At the SevenNet-0 (machine-learned potential) level, CdAuMg2Ba (I4mm, no. 107) (remark: doubtful: it relaxed to a cell whose proportions differ from the given one's by over 8%) shows a unit cell volume of 282.7 Å³ and a number of formula units Z of 2. At the rev-vdW-DF2 level, GeC2N2Se2 (P-1, no. 2) shows a cell volume V (Z = 2) of 288.1 Å³. At the PET-OMat-S (machine-learned potential) level, ZrYN2 (P4/mmm, no. 123) shows a unit cell volume (Z = 1) of 53.03 Å³ and a volume per atom of 13.26 Å³. At the PBE+D3(BJ) level, ReMoTe4 (Cm, no. 8) shows a unit-cell volume (12 atoms) of 294.1 Å³. According to PBEsol, BiCuRb2 (Cmcm, no. 63) has a unit cell volume of 587.1 Å³ and a number of atoms in the cell of 16. According to PBEsol, SnMgSeO6 (P312, no. 149) has a volume of the conventional unit cell (Z = 1) of 99.96 Å³. At the r2SCAN level, Lu7Te (Cmcm, no. 63) shows a unit-cell volume of 899.2 Å³, a number of formula units Z of 4 and a volume per atom of 28.10 Å³. At the SevenNet-0+D3(BJ) (machine-learned potential) level, HfSSe (C2/c, no. 15) shows a cell volume of 544.8 Å³, a number of atoms in the cell of 24 and a volume per atom of 22.70 Å³. At the r2SCAN+rVV10 level, FeV11 (Immm, no. 71) shows a volume of the unit cell (Z = 2) of 307.0 Å³. At the r2SCAN level, Be2SeS (P-4m2) shows a unit cell volume of 63.08 Å³ and a number of formula units Z of 1. According to PBEsol, AlGaN2 (P3m1, no. 156) has a cell volume of 174.7 Å³, a number of formula units Z of 4 and a volume per atom of 10.92 Å³. At the PBEsol level, beta-brass (ZnCu) (Pm-3m, no. 221) shows a unit cell volume of 24.45 Å³ and a number of atoms in the cell of 2. At the HSE06 level, Ra2Ba2O7 (Pmma, no. 51) shows a cell volume V of 408.3 Å³, a number of formula units Z of 2 and a volume per atom of 18.56 Å³. At the BEEF-vdW level, MnRb2H4 (I4/mmm, no. 139) (remark: not the ground state; doubtful: it relaxed to a cell whose proportions differ from the given one's by over 8%) shows a unit cell volume (14 atoms) of 254.8 Å³ and a volume per atom of 18.20 Å³. At the PBE level, HgSO4 (F-43m, no. 216) shows a unit cell volume of 615.3 Å³, a number of formula units Z of 4 and a volume per atom of 25.64 Å³. According to r2SCAN, S (Cmmm, no. 65) has a conventional cell volume of 33.90 Å³ and a number of atoms in the cell of 2. At the PBE level, TiHf2N3 (I4/mmm, no. 139) shows a unit cell volume (12 atoms) of 133.3 Å³. According to PBEsol, ordered Ge2.5Si2.5C (Cm, no. 8) has a cell volume V (24 atoms) of 420.9 Å³. At the mBEEF level, RhMnCaP2 (I-4m2, no. 119) shows a unit cell volume (Z = 2) of 156.8 Å³. At the PBE+D3(BJ) level, InSb3Se3Te3 (R3m, no. 160) shows a volume of the conventional unit cell (hexagonal axes, 30 atoms) of 855.8 Å³. According to r2SCAN+rVV10, Mn2MgBaKAs3 (P4/nmm, no. 129) has a conventional cell volume (Z = 2) of 387.2 Å³ and a volume per atom of 24.20 Å³. At the vdW-DF3-opt2 level, 1T-HfS2 shows a conventional cell volume of 65.61 Å³ and a number of atoms in the cell of 3. At the r2SCAN level, OsTaGe (F-43m, no. 216) shows a unit-cell volume (Z = 4) of 216.2 Å³. According to PBE+SOC, RbNaH2 (P4/mmm) has a cell volume of 88.14 Å³, a number of formula units Z of 1 and a volume per atom of 22.03 Å³. According to MACE-MPA-0 (machine-learned potential), In3As2Sb (Imm2, no. 44) has a unit-cell volume (12 atoms) of 381.3 Å³ and a volume per atom of 31.77 Å³. At the r2SCAN level, MgCuP2O7 (C2/c, no. 15) shows a volume of the conventional unit cell (Z = 4) of 470.4 Å³. According to r2SCAN, In6Ag2AuPd (P2, no. 3) has a unit cell volume of 225.8 Å³ and a number of formula units Z of 1. At the LDA level, Ni2CoFe (Pmm2, no. 25) shows a conventional cell volume (Z = 1) of 40.76 Å³. At the r2SCAN level, KSr2Be2BC6O18 (C2, no. 5) shows a unit-cell volume of 691.2 Å³, a number of formula units Z of 2 and a volume per atom of 11.52 Å³. According to HISS, Ga3Cu6SrBa2 (C2/m, no. 12) has a volume of the unit cell (Z = 2) of 540.0 Å³. At the r2SCAN level, Ga3SiCN3 (Pm, no. 6) shows a unit cell volume (Z = 1) of 88.24 Å³. At the r2SCAN level, Bi2InTi5 (I4/mcm, no. 140) shows a conventional cell volume of 623.3 Å³ and a number of atoms in the cell of 32.